In1 La6 Si2 (Immm) | DFT (r2SCAN) | energy above hull (E_hull) 11 meV atom⁻¹ | cohesive energy 4.49 eV per atom | Fermi-level density of states 0.78 per eV per atom | Sommerfeld constant without mass enhancement 16.56 mJ/(mol K²) | calculated density 5.88 g/cm^3
amorphous Si71C23O6 at 2.424 g/cm³ | r2SCAN+rVV10 (remark: a learned potential made the glass) | vibrational entropy at 300 K 1.88 k_B per atom | zero-point energy (ZPE) 79.2 meV atom⁻¹
As4 Cu2 La3 Zn2 (P-3m1) | DFT (r2SCAN) | energy above hull (E_hull) 132 meV atom⁻¹ | cohesive energy 4.04 eV per atom | Fermi-level density of states 0.70 per eV per atom | Sommerfeld constant without mass enhancement 18.0 mJ/(mol K²) | calculated density 6.81 g/cm^3
B2 Rh3 Yb1 (P6/mmm) | DFT (r2SCAN) | energy above hull (E_hull) 0.0 meV atom⁻¹ | cohesive energy 5.85 eV per atom | Fermi-level density of states 0.65 per eV per atom | Sommerfeld constant without mass enhancement 9.24 mJ/(mol K²) | calculated density 10.74 g/cm^3 | formation energy with SOC -0.729 eV per atom
MnFe3N4 (Pc) | PBEsol+DMFT | linear specific heat coefficient γ 23.128 mJ/(mol K²)
Br1 I2 Zr1 (Cmcm) | r2SCAN+rVV10 | energy above hull (E_hull) 6 meV atom⁻¹ | cohesive energy 3.86 eV per atom | Fermi-level density of states 0.14 per eV per atom | Sommerfeld constant without mass enhancement 1.28 mJ/(mol K²) | calculated density 4.91 g/cm^3 | formation energy with SOC -1.252 eV per atom
Ag2 Cd1 Ge1 Se2 Te2 (Fmm2) | r2SCAN+rVV10 | S_vib(50 K) 84.0 J/(mol K) | S_vib(100 K) 171.2 J/(mol K) | S_vib(200 K) 290.4 J/(mol K) | S_vib(298 K) 365.6 J/(mol K) | S_vib(600 K) 502.4 J/(mol K) | S_vib(1000 K) 604.0 J/(mol K)
Cr3 Mn1 Rh4 (I4/mmm) | DFT (r2SCAN) | energy above hull (E_hull) 0.0 meV atom⁻¹ | cohesive energy 4.66 eV per atom | Fermi-level density of states 0.99 per eV per atom | Sommerfeld constant without mass enhancement 18.56 mJ/(mol K²) | calculated density 9.48 g/cm^3
Fe4Al13 intermetallic | DFT (r2SCAN) | volume change relative to the constituent elements -6.60 % | heat of formation -313 kJ/mol | formation energy relative to competing phases -99 kJ/mol | elastic modulus (E) 211 GPa | bulk modulus (K) 136 GPa | rigidity modulus 85 GPa
Ga1 O4 Pt1 (I4_1md) | DFT (r2SCAN) | S_vib(50 K) 4.2 J/(mol K) | S_vib(100 K) 21.0 J/(mol K) | S_vib(200 K) 61.8 J/(mol K) | S_vib(298 K) 99.6 J/(mol K) | S_vib(600 K) 186.0 J/(mol K) | S_vib(1000 K) 258.0 J/(mol K)
Al1 Fe1 Se3 (Cmc2_1) | PBEsol+DMFT | linear specific heat coefficient γ 14.035 mJ/(mol K²)
AgSnGe2Se4 (Fmm2) | DFT (r2SCAN) | energy above hull (E_hull) 73 meV atom⁻¹ | cohesive energy 3.22 eV per atom | Fermi-level density of states 0.31 per eV per atom | Sommerfeld constant without mass enhancement 5.92 mJ/(mol K²) | calculated density 6.17 g/cm^3 | formation energy with SOC -0.219 eV per atom
B20 In1 Ni21 (Pm-3m) | DFT (r2SCAN) | energy above hull (E_hull) 5 meV atom⁻¹ | cohesive energy 5.57 eV per atom | Fermi-level density of states 0.40 per eV per atom | Sommerfeld constant without mass enhancement 39.5 mJ/(mol K²) | calculated density 7.21 g/cm^3
Mn3Te4 (C2/m) | DFT (r2SCAN) | energy above hull (E_hull) 46 meV atom⁻¹ | cohesive energy 3.16 eV per atom | Fermi-level density of states 0.40 per eV per atom | Sommerfeld constant without mass enhancement 6.58 mJ/(mol K²) | calculated density 6.09 g/cm^3 | formation energy with SOC -0.470 eV per atom
Fe1 Ir6 Mn1 (P4/mmm) | DFT (r2SCAN) | energy above hull (E_hull) 22 meV atom⁻¹ | cohesive energy 6.49 eV per atom | Fermi-level density of states 0.85 per eV per atom | Sommerfeld constant without mass enhancement 16.00 mJ/(mol K²) | calculated density 18.92 g/cm^3 | formation energy with SOC -0.168 eV per atom
Mn1 Ni1 Sb4 (P2/m) | DFT (r2SCAN) | energy above hull (E_hull) 51 meV atom⁻¹ | cohesive energy 3.15 eV per atom | Fermi-level density of states 0.39 per eV per atom | Sommerfeld constant without mass enhancement 5.46 mJ/(mol K²) | calculated density 7.34 g/cm^3 | formation energy with SOC -0.138 eV per atom
Hf3Ti4TaN8 (R-3m) | DFT (r2SCAN) | energy above hull (E_hull) 72 meV atom⁻¹ | cohesive energy 7.04 eV per atom | Fermi-level density of states 0.39 per eV per atom | Sommerfeld constant without mass enhancement 14.7 mJ/(mol K²) | calculated density 10.12 g/cm^3 | formation energy with SOC -1.786 eV per atom
Al2 Mg2 Zn1 (P4/mbm) | DFT (r2SCAN) | energy above hull (E_hull) 99 meV atom⁻¹ | cohesive energy 2.38 eV per atom | Fermi-level density of states 0.30 per eV per atom | Sommerfeld constant without mass enhancement 3.55 mJ/(mol K²) | calculated density 2.91 g/cm^3
Co1 Ir1 Si2 (Pmn2_1) | PBEsol+DMFT | linear specific heat coefficient γ 4.024 mJ/(mol K²)
Ni4 Y1 (C2/m) | DFT (r2SCAN) | energy above hull (E_hull) 19 meV atom⁻¹ | cohesive energy 4.85 eV per atom | Fermi-level density of states 0.79 per eV per atom | Sommerfeld constant without mass enhancement 9.30 mJ/(mol K²) | calculated density 7.95 g/cm^3
ordered Hf0.5Ti0.5Fe (Cmcm) | DFT (r2SCAN) | energy above hull (E_hull) 71 meV atom⁻¹ | cohesive energy 5.23 eV per atom | Fermi-level density of states 0.18 per eV per atom | Sommerfeld constant without mass enhancement 0.86 mJ/(mol K²) | calculated density 10.03 g/cm^3 | formation energy with SOC -0.147 eV per atom
Al1 Cu1 Sc1 Zn1 (F-43m) | DFT (r2SCAN) | energy above hull (E_hull) 20 meV atom⁻¹ | cohesive energy 3.65 eV per atom | Fermi-level density of states 0.28 per eV per atom | Sommerfeld constant without mass enhancement 2.60 mJ/(mol K²) | calculated density 5.47 g/cm^3
a-Hf0.45Si0.28Mg0.18Ti0.09O1.82 | r2SCAN+rVV10 (remark: a learned potential made the glass) | vibrational entropy at 300 K 2.13 k_B per atom | zero-point energy (ZPE) 79.8 meV atom⁻¹
lithium hexafluorotitanate (Li2TiF6) (P4_2/mnm) | DFT (r2SCAN) | heat capacity at 50 K and constant volume 24.3 J/(mol K) | heat capacity at 100 K and constant volume 77.4 J/(mol K) | heat capacity at 200 K and constant volume 149.4 J/(mol K) | heat capacity at 298 K and constant volume 181.8 J/(mol K) | heat capacity at 600 K and constant volume 211.5 J/(mol K) | heat capacity at 1000 K and constant volume 219.6 J/(mol K)
As4 Cd1 Ge1 In2 (I-42m) | r2SCAN+rVV10 | S_vib(50 K) 47.2 J/(mol K) | S_vib(100 K) 117.6 J/(mol K) | S_vib(200 K) 227.2 J/(mol K) | S_vib(298 K) 300.0 J/(mol K) | S_vib(600 K) 436.0 J/(mol K) | S_vib(1000 K) 536.8 J/(mol K)
Al7 Nb5 Ta1 (R3m) | PBEsol+DMFT | linear specific heat coefficient γ 24.74 mJ/(mol K²)
F2 Na1 Se2 V1 (P2_1) | DFT (r2SCAN) | energy above hull (E_hull) 195 meV atom⁻¹ | cohesive energy 3.94 eV per atom | Fermi-level density of states 0.38 per eV per atom | Sommerfeld constant without mass enhancement 5.34 mJ/(mol K²) | calculated density 3.77 g/cm^3
ordered Cd0.5Zn0.5O (P3m1) | DFT (r2SCAN) | S_vib(50 K) 6.6 J/(mol K) | S_vib(100 K) 17.8 J/(mol K) | S_vib(200 K) 37.0 J/(mol K) | S_vib(298 K) 52.2 J/(mol K) | S_vib(600 K) 83.6 J/(mol K) | S_vib(1000 K) 108.4 J/(mol K)
a-Hf0.58Ge0.3Si0.12O2 | r2SCAN+rVV10 (remark: a learned potential made the glass) | vibrational entropy at 300 K 2.30 k_B per atom | zero-point energy (ZPE) 75.4 meV atom⁻¹
As4 Ca1 Cu8 (I4/m) | DFT (r2SCAN) | energy above hull (E_hull) 22 meV atom⁻¹ | cohesive energy 3.65 eV per atom | Fermi-level density of states 0.30 per eV per atom | Sommerfeld constant without mass enhancement 9.1 mJ/(mol K²) | calculated density 6.97 g/cm^3
SrCu2 (C2/m) | DFT (r2SCAN) | energy above hull (E_hull) 62 meV atom⁻¹ | cohesive energy 3.20 eV per atom | Fermi-level density of states 0.49 per eV per atom | Sommerfeld constant without mass enhancement 3.45 mJ/(mol K²) | calculated density 5.52 g/cm^3
Ir6 Si1 Zn5 (Immm) | DFT (r2SCAN) | energy above hull (E_hull) 4 meV atom⁻¹ | cohesive energy 4.91 eV per atom | Fermi-level density of states 0.30 per eV per atom | Sommerfeld constant without mass enhancement 8.5 mJ/(mol K²) | calculated density 15.6 g/cm^3 | formation energy with SOC -0.320 eV per atom